Computed values

The O$_{\mathrm{i}}$ defect in HZO (HfZrO$_4$) in P$\bar{1}$ (defect formation energy minimized over growth conditions) was studied in r2SCAN with HSE06 band edges, where its formation energy at the VBM for charge state +2 equals 1.03 eV, its formation energy at the VBM for charge state +1 equals 1.74 eV, its formation energy at the VBM for charge state 0 equals 2.74 eV, its formation energy at the VBM for charge state -1 equals 5.38 eV and its formation energy at the VBM for charge state -2 equals 7.44 eV.

Within r2SCAN+rVV10, R-3m RbLaSe2(10-14) on P4/nmm LaOF(001) is found to have a work of separation (WoS) of 0.833 J/m², a shortest film–substrate distance of 2.38 angstrom and an interfacial dipole energy of -1.16 eV.

orthorhombic Sr$_2$NiNpS$_5$ in Cmc2$_1$ was studied in r2SCAN meta-GGA, where its formation energy equals -1.8 eV/atom.

V4MoMn in P4/mmm was studied in r2SCAN meta-GGA, where its bare intraband plasma frequency ħω_p equals 4.95 eV, its minimum unscreened ħω_p over polarizations equals 2.72 eV, its lowest plasmon frequency equals 11.37 eV, its plasmonic quality factor −ε$_1$/ε$_2$ at 633 nm equals 0.00, its α$_s$ (opaque sample) equals 36 % and its fraction of daylight transmitted by a 10-nm-thick film equals 15 %.

Within r2SCAN meta-GGA, WPt7 in Fm-3m is found to have a K$_0$ of 287 GPa.

Within r2SCAN meta-GGA, monoclinic PtAuZn$_4$ in C2/m is found to have an ε$_2$^inter(3 eV) of 11 and an ε$_2$^inter(5 eV) of 7.2.

the a-Al$_2$O$_3$/crystalline MoPt interface, with 2 interfacial O atoms per nm² was studied in r2SCAN with HSE06 band edges (remark: a learned potential made the glass; doubtful), where its p-type Schottky barrier height equals 3.618 eV.

monoclinic TiNb$_2$ in C2/m was studied in r2SCAN meta-GGA, where its average QTAIM atomic volume of Ti equals 12.4 Å3 and its average QTAIM atomic volume of Nb equals 20.3 Å3.

A random solid solution of W$_{0.381}$Mo$_{0.619}$S$_2$ in P6$_3$/mmc was studied in HSE06 hybrid DFT, where its calculated band gap in the presence of spin-orbit coupling equals 1.45 eV, its calculated minimum direct band gap over the sampled k-points equals 2.17 eV, its calculated E$_g$ bowing factor equals 0.19 eV and its SOC-corrected bandgap bowing parameter equals 0.31 eV.

Within r2SCAN+rVV10, triclinic C$_8$H$_{32}$Mg$_2$N$_2$O$_{24}$ in P$\bar{1}$ is found to have an energy above the convex hull of 71 meV per atom, an E$_{coh}$ of 4.30 eV/atom and a theoretical density of 1.68 g/cm3.

K2IrBr2Cl4 in I4/mmm was studied in r2SCAN+rVV10, where its calculated E$_{gap}$ equals 0.0 eV.

Within r2SCAN meta-GGA, cubic Ti$_4$Zn$_2$N in Fd$\bar{3}$m (remark: metallic, and in good metals electrons carry most of the heat) is found to have a Pugh's ratio B/G of 2.18, a compressional wave velocity of 6.59 km s⁻¹, a transverse wave speed c$_T$ of 3.52 km s⁻¹, an average acoustic velocity of 3.93 km s⁻¹, a Debye characteristic temperature of 488 K and a minimal lattice thermal conductivity (k$_{min}$) of 1.3 W/(m·K).